Formula, Space group, System, Method, (-/+) CTL above the VBM [eV], (-/+) CTL below the CBM [eV], (2-/-) CTL above the VBM [eV], (2-/-) CTL below the CBM [eV], (3-/2-) CTL above the VBM [eV], (3-/2-) CTL below the CBM [eV]
hexagonal La2O3, "P-3m1, no. 164", Mo on the La site, DD-RSH-CAM, 4.52, 1.77, 4.62, 1.67, 6.26, 0.04